MACE-MPA-0+D3(BJ) (machine-learned potential) gives wurtzite MgSe a unit-cell volume of 104.4 Å³, a number of formula units Z of 2 and a volume per atom of 26.09 Å³.
r2SCAN gives Sr2PdGa3 in Pmm2 a unit-cell volume of 151.0 Å³ and a number of formula units Z of 1.
r2SCAN gives Ni₈Ir₂Ge in C2/m a unit-cell volume (22 atoms) of 252.3 Å³ and a volume per atom of 11.47 Å³.
PET-OMAD-S (machine-learned potential) gives Ga₄AlAsBi₄ in R3m a unit-cell volume (hexagonal axes) of 896.5 Å³ and a number of formula units Z of 3.
PBEsol gives Ga₆NPSb₄ in Pmm2 a unit-cell volume of 281.4 Å³, a number of formula units Z of 1 and a volume per atom of 23.45 Å³.
LDA gives ordered NbS₁.₅Se₀.₅ in P3m1 a unit-cell volume (6 atoms) of 114.9 Å³ and a volume per atom of 19.14 Å³.
r2SCAN gives MgPt3O6 in Cmmm a unit-cell volume (20 atoms) of 224.0 Å³.
r2SCAN predicts that LaTiVO₆ in P3 has a unit-cell volume (Z = 1) of 115.6 Å³.
HSE06 predicts that Ni₁₆Ti₇SbO₃₂ in P4̄3m has a unit-cell volume (56 atoms) of 585.8 Å³.
r2SCAN+rVV10 predicts that Ni₆SiSb in P4/mmm has a unit-cell volume (8 atoms) of 91.04 Å³.
SevenNet-0+D3(BJ) (machine-learned potential) predicts that RbAgSiBr₆ in P312 has a unit-cell volume of 298.0 Å³ and a number of atoms in the cell of 9.
PET-OMat-S (machine-learned potential) gives zinc-blende ZnO a unit-cell volume (8 atoms) of 99.16 Å³.
PBE predicts that O3-NaCoO₂ has a unit-cell volume (hexagonal axes, 12 atoms) of 115.7 Å³.
PBE gives Cr2CoGa in Fm-3m a unit-cell volume of 206.4 Å³ and a number of atoms in the cell of 16.
optB86b-vdW gives C15 CaAl₂ a unit-cell volume of 504.2 Å³ and a number of atoms in the cell of 24.
PET-MAD-S 1.6 (machine-learned potential) predicts that AlGaPAs in Pmc2₁ has a unit-cell volume of 173.1 Å³ and a number of formula units Z of 2.
SevenNet-0 (machine-learned potential) gives NdFeSi₃ in I4mm a unit-cell volume of 166.1 Å³ and a number of atoms in the cell of 10.
r2SCAN gives Cr₃CN in Cmcm a unit-cell volume of 190.4 Å³, a number of formula units Z of 4 and a volume per atom of 9.520 Å³.
LDA predicts that PdPtAl4 in P4/mmm has a unit-cell volume (Z = 1) of 100.0 Å³.
PBEsol gives Ba₂ScNbO₆ in P4/mmm a unit-cell volume (Z = 1) of 137.9 Å³.
rev-vdW-DF2 gives W₂SSe₃ in Cm a unit-cell volume of 479.3 Å³ and a number of formula units Z of 4.
PBEsol gives CaRhGeN in P4/nmm a unit-cell volume (Z = 2) of 130.3 Å³ and a volume per atom of 16.29 Å³.
BEEF-vdW gives Mg₂AgAlSe₄ in I4̄2m a unit-cell volume of 424.0 Å³ and a number of formula units Z of 2.
revPBE0 predicts that NaScSeTe in R3m has a unit-cell volume (hexagonal axes, 12 atoms) of 317.4 Å³.
r2SCAN predicts that Ti₄VIr₃ in I4/mmm has a unit-cell volume (16 atoms) of 234.5 Å³ and a volume per atom of 14.66 Å³.
PBE predicts that KRhO₂ in R3̄m has a unit-cell volume (hexagonal axes) of 155.9 Å³ and a number of atoms in the cell of 12.
MACE-MPA-0 (machine-learned potential) gives WAs2 in I4/mmm a unit-cell volume (6 atoms) of 106.9 Å³.
PBE predicts that Ta₂NbCrN₄ in P3m1 (remark: doubtful) has a unit-cell volume (Z = 1) of 99.67 Å³.
AM05 predicts that Cs₂SiCl₆ in Fm3̄m has a unit-cell volume of 1135 Å³ and a number of atoms in the cell of 36.
PBE gives WTi4C5 in R-3m a unit-cell volume (hexagonal axes) of 304.9 Å³ and a number of formula units Z of 3.
PBEsol predicts that HfZnAl in Imma has a unit-cell volume of 195.2 Å³ and a number of formula units Z of 4.
r2SCAN+D3(BJ) predicts that Al2B2N3P in P3m1 has a unit-cell volume of 92.49 Å³ and a number of formula units Z of 1.